Calculated properties

Crystal  Symmetry  System  Functional  Distance from Hg to its farthest first-shell neighbor [Å]  out-of-plane strain normal to (001) [%]
Sr2HgAsSb  Cmc2_1  -0.5% biaxial strain in the (001) plane  HSE06  3.013  0.392
BeHgS2  Cm  +0.75% biaxial strain in the (001) plane  r²SCAN  2.574  -0.645